Computed values

Calculations on TaW3Co8 (P-4m2) with SevenNet-l3i5 (machine-learned potential) yield a cell volume V of 147.3 Å³, a number of formula units Z of 1 and a volume per atom of 12.28 Å³.

Calculations on Ta2B (I4/mcm) with PBE yield a cell volume V (Z = 4) of 164.8 Å³.

With r2SCAN+rVV10, we obtain for B2 CdAg a cell volume V (Z = 1) of 36.84 Å³.

With PBE, we obtain for ZrHf3O8 (Pmm2) a cell volume V of 248.0 Å³ and a number of atoms in the cell of 12.

Calculations on Pr<sub>2</sub>O<sub>2</sub>Te (I4/mmm, #139) with r²SCAN yield a cell volume V (Z = 2) of 219.3 Å³ and a volume per atom of 21.93 Å³.

Calculations on CaPtBi2 (P-6m2) with HSE06 yield a cell volume V (4 atoms) of 114.4 Å³ and a volume per atom of 28.60 Å³.

With MACE-MPA-0 (machine-learned potential), we obtain for In<sub>3</sub>Al<sub>3</sub>N<sub>2</sub>As<sub>4</sub> (P3m1, #156) a cell volume V (12 atoms) of 257.8 Å³ and a volume per atom of 21.48 Å³.

With PBEsol, we obtain for CuAu-type PtNi a cell volume V of 25.47 Å³, a number of atoms in the cell of 2 and a volume per atom of 12.74 Å³.

Calculations on AlInGa2SbAs3 (Pm) with PET-MAD-S 1.6 (machine-learned potential) yield a cell volume V (8 atoms) of 205.5 Å³.

Calculations on Ga<sub>4</sub>Al<sub>2</sub>PAs<sub>5</sub> (P3m1, #156) with GFN1-xTB (tight binding) yield a cell volume V of 275.0 Å³, a number of formula units Z of 1 and a volume per atom of 22.92 Å³.

With r²SCAN, we obtain for W<sub>3</sub>C<sub>2</sub> (Amm2, #38) a cell volume V (80 atoms) of 926.4 Å³ and a volume per atom of 11.58 Å³.

Calculations on AlSi4C4N (Pmc21) with r²SCAN yield a cell volume V of 414.4 Å³ and a number of formula units Z of 4.

With r²SCAN, we obtain for SrCaMgPBi (Cmc2<sub>1</sub>, #36) a cell volume V of 587.9 Å³, a number of atoms in the cell of 20 and a volume per atom of 29.40 Å³.

With r²SCAN, we obtain for Hf<sub>4</sub>CN<sub>2</sub> (I-4m2, #119) a cell volume V of 188.5 Å³ and a number of atoms in the cell of 14.

Calculations on rock-salt YBi (Fm-3m, #225) with r²SCAN yield a cell volume V of 253.6 Å³ and a number of atoms in the cell of 8.

With PBEsol, we obtain for GeC<sub>3</sub>O<sub>8</sub> (C2, #5) a cell volume V (Z = 2) of 212.6 Å³.

With EAM (force field), we obtain for W6PtAl (P-4m2) a cell volume V (16 atoms) of 267.3 Å³.

Calculations on YCoAl<sub>2</sub> (Cmcm, #63) with r²SCAN yield a cell volume V of 282.5 Å³ and a number of formula units Z of 4.

Calculations on Mg<sub>2</sub>AuCu<sub>3</sub> (R-3m, #166) with SevenNet-0 (machine-learned potential) yield a cell volume V (hexagonal axes) of 281.5 Å³, a number of formula units Z of 3 and a volume per atom of 15.64 Å³.

Calculations on CrFeIr<sub>6</sub> (P4/mmm, #123) with r²SCAN yield a cell volume V of 110.4 Å³ and a number of formula units Z of 1.

Calculations on K<sub>4</sub>BeP<sub>2</sub> (R-3m, #166) with PET-MAD-S 1.6 (machine-learned potential) yield a cell volume V (hexagonal axes) of 669.3 Å³, a number of formula units Z of 3 and a volume per atom of 31.87 Å³.

Calculations on PbSiOSe<sub>2</sub> (P2<sub>1</sub>2<sub>1</sub>2<sub>1</sub>, #19) with PBEsol yield a cell volume V of 488.0 Å³ and a number of formula units Z of 4.

Calculations on Mg<sub>4</sub>SnB<sub>2</sub> (C2/m, #12) with r²SCAN yield a cell volume V (Z = 16) of 1874 Å³.

Calculations on Mg<sub>8</sub>SSe<sub>7</sub> (P3m1, #156) with PET-OMat-S (machine-learned potential) yield a cell volume V of 423.1 Å³ and a number of formula units Z of 1.